Calculated properties

BaY(PO4)2 in C2/m, #12 by r2SCAN and HSE06 -> optical permittivity ε_opt 3.52, ε_0 − ε_∞ 6.53, refractive index n 1.88, birefringence Δn 0.734, reflectivity below the band gap 0.093, electronic polarisability 20.8 Å³ per formula unit
Y2Te4SO14 in P-1, #2 by r²SCAN -> average Y Bader charge 2.34 e, average Te Bader charge 2.43 e, average S Bader charge 4.08 e, average O Bader charge -1.32 e
Fe2Ge3O8 in C2/m by r2SCAN+U -> average second-order on-site IFC of Fe atoms 161 N/m, average second-order on-site IFC of Ge atoms 443 N/m, average second-order on-site IFC of O atoms 254 N/m
MnFe11Ir4 in Pm-3m, #221 by GGA-PBEsol -> V/N 12 Å3/atom